Ca1 O6 Te1 Zn2 (R3, no. 146)
functional: r2SCAN
vibrational entropy (50 K): 16 J/(mol K)
vibrational entropy (100 K): 56 J/(mol K)
vibrational entropy (200 K): 138 J/(mol K)
vibrational entropy (298 K): 207 J/(mol K)
vibrational entropy (600 K): 357 J/(mol K)
vibrational entropy (1000 K): 479 J/(mol K)

Hf1 N1 Nb2 (P4/nmm, no. 129)
functional: PBEsol+DMFT
electronic heat capacity coefficient γ: 6.988 mJ/(mol K²)

Ag3 Mo1 S4 (Fmm2, no. 42)
functional: PBEsol+DMFT
electronic heat capacity coefficient γ: 14.592 mJ/(mol K²)

Au1 Rb1 Sb1 (Imma, no. 74)
functional: r2SCAN+rVV10
energy above hull: 35 meV/atom
cohesive energy: 2.92 eV/atom
states at Fermi level: 0.06 per eV per atom
unenhanced Sommerfeld coefficient: 0.42 mJ/(mol K²)
density: 6.94 g/cm³
formation energy with spin-orbit coupling: -0.429 eV/atom

Ga1 Mn2 Si1 (P4/mmm, no. 123), in the Mn2AlSi lattice
functional: PBEsol+DMFT
electronic heat capacity coefficient γ: 27.044 mJ/(mol K²)

Cu8 Ga3 Sc1 (P3m1, no. 156)
functional: r2SCAN
energy above hull: 104 meV/atom
cohesive energy: 3.75 eV/atom
states at Fermi level: 0.23 per eV per atom
unenhanced Sommerfeld coefficient: 6.5 mJ/(mol K²)
density: 7.90 g/cm³

Co3 Sc4 (R-3m, no. 166)
functional: r2SCAN
energy above hull: 108 meV/atom
cohesive energy: 4.47 eV/atom
states at Fermi level: 0.35 per eV per atom
unenhanced Sommerfeld coefficient: 5.74 mJ/(mol K²)
density: 4.93 g/cm³

N1 Sn1 U1 (P4/nmm, no. 129)
functional: r2SCAN
energy above hull: 0.0 meV/atom
cohesive energy: 5.61 eV/atom
states at Fermi level: 0.54 per eV per atom
unenhanced Sommerfeld coefficient: 3.84 mJ/(mol K²)
density: 9.98 g/cm³
formation energy with spin-orbit coupling: -1.139 eV/atom

Au1 Sn2 Sr2 Zn1 (P-6m2, no. 187)
functional: r2SCAN
energy above hull: 29 meV/atom
cohesive energy: 3.19 eV/atom
states at Fermi level: 0.50 per eV per atom
unenhanced Sommerfeld coefficient: 7.08 mJ/(mol K²)
density: 6.48 g/cm³
formation energy with spin-orbit coupling: -0.694 eV/atom

Al3 Ni4 Ta1 (R-3m, no. 166)
functional: r2SCAN, quasi-harmonic to first order, at constant pressure, with the electrons' part, if any
heat capacity at constant pressure at 300 K by r2SCAN: 188.8 J/(mol K)

Ba4 In2 S5 Te2 (P4/mbm, no. 127)
functional: r2SCAN+rVV10
isochoric heat capacity (50 K): 139 J/(mol K)
isochoric heat capacity (100 K): 235 J/(mol K)
isochoric heat capacity (200 K): 294 J/(mol K)
isochoric heat capacity (298 K): 309 J/(mol K)
isochoric heat capacity (600 K): 320 J/(mol K)
isochoric heat capacity (1000 K): 322 J/(mol K)

I2 La2 Te1 (R-3m, no. 166)
functional: r2SCAN+rVV10
energy above hull: 0.0 meV/atom
cohesive energy: 4.51 eV/atom
states at Fermi level: 0.51 per eV per atom
unenhanced Sommerfeld coefficient: 6.00 mJ/(mol K²)
density: 5.68 g/cm³
formation energy with spin-orbit coupling: -1.722 eV/atom